Calculated properties

compound  symmetry  theory  result
Co3Hf  No. 221  r2SCAN meta-GGA  cell volume 50.84 Å³; number of atoms in the cell 4
NaMgZn2F8  C2/m  r2SCAN meta-GGA  cell volume (24 atoms) 280.8 Å³
F8PdRu  No. 44  DFT (PBE)  cell volume (20 atoms) 288.8 Å³
Br5RbRe  No. 12  r2SCAN+rVV10  cell volume (Z = 2) 425.2 Å³; volume per atom 30.37 Å³
Hf2Zr2TiN5  Immm  DFT (PBEsol)  cell volume 223.9 Å³; number of formula units Z 2
Ca3CdO8  No. 148  r2SCAN meta-GGA  cell volume (hexagonal axes) 469.1 Å³; number of atoms in the cell 36; volume per atom 13.03 Å³
magnesite (CMgO3)  No. 167  r2SCAN, at 300 K with vibrations  cell volume (hexagonal axes) 282.9 Å³; number of atoms in the cell 30
CuGaSrZn2  No. 44  r2SCAN meta-GGA  cell volume (10 atoms) 194.2 Å³; volume per atom 19.42 Å³
CaBi2O4  Fd-3m  DFT (PBE)  cell volume (56 atoms) 1004 Å³
Co9MoNb2  No. 160  DFT (PBEsol)  cell volume (hexagonal axes) 408.2 Å³; number of formula units Z 3; volume per atom 11.34 Å³
ferroelectric LiNbO3  R3c  PW91  cell volume (hexagonal axes) 328.3 Å³; number of atoms in the cell 30
CaAuCuSi2  I-4m2  SCAN  cell volume (Z = 2) 172.2 Å³; volume per atom 17.22 Å³